Computed values

r2SCAN+rVV10 run on Cu1 Ho1 S1 Se1 (P3m1, #156) (remark: 4f moments left out) finished: total magnetic moment = 0.00 μB per formula unit
PBE+D3(BJ) run on Mo1 S4 V1 (P-6m2, #187) finished: total magnetic moment = 0.76 μB per formula unit
DFT-PBEsol run on Co1 Pd5 Pt2 (I4/mmm, #139) (remark: doubtful; another spin order may be lower) finished: total magnetic moment = 4.02 μB per formula unit
DFT (r2SCAN) run on Cr2 Cu1 Li1 O6 (R3, #146) finished: total magnetic moment = 2.0 μB per formula unit
DFT (r2SCAN) run on Al1 In1 Sc2 (P4/mmm, #123) finished: total magnetic moment = 0.00 μB per formula unit
rSCAN run on Al1 Bi2 O6 Ru1 (R3, #146) (remark: another spin order may be lower) finished: total magnetic moment = 1.00 μB per formula unit
DFT (r2SCAN) run on Cr1 Mo2 Ru6 Si3 (Immm, #71) (remark: doubtful: it relaxed to a cell whose proportions differ from the given one's by over 8%; another spin order may be lower) finished: total magnetic moment = 5.02 μB per formula unit
DFT (r2SCAN) run on MoSi2-type Ti2Pd finished: total magnetic moment = 0.00 μB per formula unit
r2SCAN+rVV10 run on Br8 Ca1 Pb3 (P-43m, #215) finished: total magnetic moment = 0.00 μB per formula unit
DFT (r2SCAN) run on Al2 O6 Pb1 Ti1 (P-3m1, #164) finished: total magnetic moment = 0.00 μB per formula unit
r2SCAN+rVV10 run on Ca1 Ru2 Si2 (I4/mmm, #139) finished: total magnetic moment = 0.00 μB per formula unit
DFT (r2SCAN) run on Ca18 Cr1 S19 (P-1, #2) (remark: the magnetic order is undecided) finished: total magnetic moment = 4.00 μB per formula unit
DFT (r2SCAN) run on Al1 Ge1 Pt2 (Pmc21, #26) finished: total magnetic moment = 0.00 μB per formula unit
DFT (r2SCAN) run on Mo1 Na3 O5 Sc1 (C2/m, #12) finished: total magnetic moment = 0.00 μB per formula unit
DFT (r2SCAN) run on F10 Fe2 Mg1 Zn1 (C2, #5) (remark: not the ground state) finished: total magnetic moment = 10.00 μB per formula unit
r2SCAN+rVV10 run on Al1 Pd1 Ti6 (Pm-3, #200) (remark: the magnetic order is undecided) finished: total magnetic moment = 2.38 μB per formula unit
DFT (r2SCAN) run on Mn4 Ni15 Si1 (P4/mmm, #123) finished: total magnetic moment = 22.96 μB per formula unit
DFT (r2SCAN) run on N5 Ta1 Ti4 (P-6m2, #187) finished: total magnetic moment = 0.00 μB per formula unit
DFT (r2SCAN) run on LiLa4RhO8 (Cmmm) finished: total magnetic moment = 0.00 μB per formula unit
DFT (r2SCAN) run on H4 Li1 V1 (I41md, #109) (remark: not the ground state) finished: total magnetic moment = 2.00 μB per formula unit
DFT (r2SCAN) run on Pr1 Pt5 (Cmmm, #65) (remark: another spin order may be lower) finished: total magnetic moment = 2.04 μB per formula unit
DFT (r2SCAN) run on gallium monoxide (Pnnm, #58) finished: total magnetic moment = 0.00 μB per formula unit
DFT (r2SCAN) run on Ga3 Si1 Y3 (Imm2, #44) (remark: the magnetic order is undecided) finished: total magnetic moment = 0.8 μB per formula unit
AM05 run on Ge1 Mn7 (Fm-3m, #225) (remark: another spin order may be lower) finished: total magnetic moment = 22.81 μB per formula unit
DFT (r2SCAN) run on Fe1 P1 Si1 (P4/nmm, #129) (remark: the magnetic order is undecided) finished: total magnetic moment = 0.00 μB per formula unit
DFT-PBEsol run on B1 Na1 Pt1 (P-6m2, #187) finished: total magnetic moment = 0.00 μB per formula unit
SOGGA run on SrV3O8 (C2/m) finished: total magnetic moment = 1.00 μB per formula unit
DFT-PBE run on Al4 Ni15 Ti1 (P4/mmm, #123) finished: total magnetic moment = 2.64 μB per formula unit
r2SCAN+U run on Ca1 Cr1 F6 Na1 (P312, #149) (remark: the magnetic order is undecided) finished: total magnetic moment = 3.00 μB per formula unit
r2SCAN+rVV10 run on Y6IrSe5 (C2/m) finished: total magnetic moment = 0.00 μB per formula unit
DFT (r2SCAN) run on Mn1 P4 Ru1 (P2/m, #10) (remark: another spin order may be lower) finished: total magnetic moment = 1.00 μB per formula unit
r2SCAN+rVV10 run on BaPtAs (P213) finished: total magnetic moment = 0.00 μB per formula unit